Calculated properties

Calculations on orthorhombic ZrTaNbMoS₈ in Pmm2 with r2SCAN+D3(BJ) yield a unit-cell volume of 238.5 Å³, a number of formula units Z of 1 and a volume per atom of 19.88 Å³.
With DFT (PBEsol), we obtain for HfZrO4 in P21/m a unit-cell volume (12 atoms) of 131.3 Å³.
Calculations on monoclinic Sn₃Si₃N₈ in Cc with MACE-MPA-0 (machine-learned potential) yield a unit-cell volume of 765.9 Å³ and a number of formula units Z of 4.
Calculations on trigonal Ba₃CoV₂O₉ in P3̄m1 with PET-OMat-S (machine-learned potential) yield a unit-cell volume of 195.7 Å³ and a number of atoms in the cell of 15.
With r2SCAN meta-GGA, we obtain for hexagonal TiZn₁₅ in P6̄m2 a unit-cell volume of 230.1 Å³ and a number of atoms in the cell of 16.
With r2SCAN meta-GGA, we obtain for hexagonal MoAl₂ in P6₂22 a unit-cell volume (Z = 3) of 136.8 Å³ and a volume per atom of 15.20 Å³.
Calculations on Ba3SnTe5 in P63 with r2SCAN+rVV10 yield a unit-cell volume of 686.0 Å³ and a number of formula units Z of 2.
With r2SCAN meta-GGA, we obtain for tetragonal Ca₄In₂Ga₂PN₃ in I4mm a unit-cell volume (Z = 2) of 463.1 Å³.